Compound	Functional	Remark	Result
a-Si$_{23.7}$Zr$_{6.8}$La$_{5.4}$O$_{53.8}$N$_{10.2}$	r²SCAN+rVV10	a learned potential made the glass; this method failed its lab check; its conductivities tend to be low	AF thermal conductivity at 600 K 0.898 W m⁻¹ K⁻¹
a-Hf-Si-Lu-Al-O (cation ratio Hf:Si:Lu:Al = 50:23:14:13)	r²SCAN+rVV10	a learned potential made the glass; this method failed its lab check; its conductivities tend to be low	AF thermal conductivity at 600 K 0.818 W m⁻¹ K⁻¹
a-Si$_{24.3}$Sr$_{9.9}$La$_7$O$_{38.9}$N$_{20}$	r²SCAN+rVV10	a learned potential made the glass; this method failed its lab check; its conductivities tend to be low	AF thermal conductivity at 600 K 0.754 W m⁻¹ K⁻¹
amorphous As43Ge27Te30	r²SCAN+rVV10	a learned potential made the glass; this method failed its lab check; its conductivities tend to be low	AF thermal conductivity at 100 K 0.143 W m⁻¹ K⁻¹; AF thermal conductivity at 150 K 0.151 W m⁻¹ K⁻¹; AF thermal conductivity at 200 K 0.154 W m⁻¹ K⁻¹; AF thermal conductivity at 250 K 0.156 W m⁻¹ K⁻¹; AF thermal conductivity at 400 K 0.158 W m⁻¹ K⁻¹; AF thermal conductivity at 500 K 0.158 W m⁻¹ K⁻¹
a-Ti-Hf-Pb-O (cation ratio Ti:Hf:Pb = 61:31:8)	r²SCAN+rVV10	a learned potential made the glass; this method failed its lab check; its conductivities tend to be low	AF thermal conductivity at 100 K 0.390 W m⁻¹ K⁻¹; AF thermal conductivity at 150 K 0.576 W m⁻¹ K⁻¹; AF thermal conductivity at 200 K 0.719 W m⁻¹ K⁻¹; AF thermal conductivity at 250 K 0.824 W m⁻¹ K⁻¹; AF thermal conductivity at 400 K 0.995 W m⁻¹ K⁻¹; AF thermal conductivity at 500 K 1.05 W m⁻¹ K⁻¹
a-C:H (26 at.% H, ρ = 2.023 g/cm³)	r²SCAN+rVV10	a learned potential made the glass; this method failed its lab check; its conductivities tend to be low	AF thermal conductivity at 600 K 1.90 W m⁻¹ K⁻¹
a-Ti-Al-O (cation ratio Ti:Al = 60:40)	r²SCAN+rVV10	a learned potential made the glass; this method failed its lab check; its conductivities tend to be low	AF thermal conductivity at 100 K 0.523 W m⁻¹ K⁻¹; AF thermal conductivity at 150 K 0.799 W m⁻¹ K⁻¹; AF thermal conductivity at 200 K 1.01 W m⁻¹ K⁻¹; AF thermal conductivity at 250 K 1.16 W m⁻¹ K⁻¹; AF thermal conductivity at 400 K 1.41 W m⁻¹ K⁻¹; AF thermal conductivity at 500 K 1.49 W m⁻¹ K⁻¹
amorphous Hf57Al36Zr7 oxide	r²SCAN+rVV10	a learned potential made the glass; this method failed its lab check; its conductivities tend to be low	AF thermal conductivity at 100 K 0.387 W m⁻¹ K⁻¹; AF thermal conductivity at 150 K 0.560 W m⁻¹ K⁻¹; AF thermal conductivity at 200 K 0.698 W m⁻¹ K⁻¹; AF thermal conductivity at 250 K 0.801 W m⁻¹ K⁻¹; AF thermal conductivity at 400 K 0.975 W m⁻¹ K⁻¹; AF thermal conductivity at 500 K 1.03 W m⁻¹ K⁻¹
a-Si$_{26.8}$Al$_{6.1}$Zr$_{5.4}$O$_{38.3}$N$_{23.5}$	r²SCAN+rVV10	a learned potential made the glass; this method failed its lab check; its conductivities tend to be low	AF thermal conductivity at 100 K 0.419 W m⁻¹ K⁻¹; AF thermal conductivity at 150 K 0.622 W m⁻¹ K⁻¹; AF thermal conductivity at 200 K 0.773 W m⁻¹ K⁻¹; AF thermal conductivity at 250 K 0.886 W m⁻¹ K⁻¹; AF thermal conductivity at 400 K 1.09 W m⁻¹ K⁻¹; AF thermal conductivity at 500 K 1.16 W m⁻¹ K⁻¹
amorphous As31Si13Se56	r²SCAN+rVV10	a learned potential made the glass; this method failed its lab check; its conductivities tend to be low	AF thermal conductivity at 600 K 0.142 W m⁻¹ K⁻¹
a-Si$_{0.443}$C$_{0.139}$N$_{0.418}$:H (21 at.% H, ρ = 2.658 g/cm³)	r²SCAN+rVV10	a learned potential made the glass; this method failed its lab check; its conductivities tend to be low	AF thermal conductivity at 100 K 0.444 W m⁻¹ K⁻¹; AF thermal conductivity at 150 K 0.702 W m⁻¹ K⁻¹; AF thermal conductivity at 200 K 0.898 W m⁻¹ K⁻¹; AF thermal conductivity at 250 K 1.04 W m⁻¹ K⁻¹; AF thermal conductivity at 400 K 1.30 W m⁻¹ K⁻¹; AF thermal conductivity at 500 K 1.39 W m⁻¹ K⁻¹
amorphous Si68N24O8 at 2.502 g/cm³	r²SCAN+rVV10	a learned potential made the glass; this method failed its lab check; its conductivities tend to be low	AF thermal conductivity at 600 K 0.899 W m⁻¹ K⁻¹
amorphous Ta52Ti21Ge20Hf7 oxide	r²SCAN+rVV10	a learned potential made the glass; this method failed its lab check; its conductivities tend to be low	AF thermal conductivity at 100 K 0.354 W m⁻¹ K⁻¹; AF thermal conductivity at 150 K 0.480 W m⁻¹ K⁻¹; AF thermal conductivity at 200 K 0.571 W m⁻¹ K⁻¹; AF thermal conductivity at 250 K 0.639 W m⁻¹ K⁻¹; AF thermal conductivity at 400 K 0.758 W m⁻¹ K⁻¹; AF thermal conductivity at 500 K 0.798 W m⁻¹ K⁻¹
a-Si-Al-O (cation ratio Si:Al = 83:17)	r²SCAN+rVV10	a learned potential made the glass; this method failed its lab check; its conductivities tend to be low	AF thermal conductivity at 100 K 0.444 W m⁻¹ K⁻¹; AF thermal conductivity at 150 K 0.623 W m⁻¹ K⁻¹; AF thermal conductivity at 200 K 0.749 W m⁻¹ K⁻¹; AF thermal conductivity at 250 K 0.841 W m⁻¹ K⁻¹; AF thermal conductivity at 400 K 1.01 W m⁻¹ K⁻¹; AF thermal conductivity at 500 K 1.07 W m⁻¹ K⁻¹
a-S-Te-Ge (35 at.% Te and 15 at.% Ge, balance S)	r²SCAN+rVV10	a learned potential made the glass; this method failed its lab check; its conductivities tend to be low	AF thermal conductivity at 600 K 0.144 W m⁻¹ K⁻¹
a-ITO (Sn:In = 58:42)	r²SCAN+rVV10	a learned potential made the glass; this method failed its lab check; its conductivities tend to be low	AF thermal conductivity at 100 K 0.434 W m⁻¹ K⁻¹; AF thermal conductivity at 150 K 0.572 W m⁻¹ K⁻¹; AF thermal conductivity at 200 K 0.668 W m⁻¹ K⁻¹; AF thermal conductivity at 250 K 0.735 W m⁻¹ K⁻¹; AF thermal conductivity at 400 K 0.840 W m⁻¹ K⁻¹; AF thermal conductivity at 500 K 0.871 W m⁻¹ K⁻¹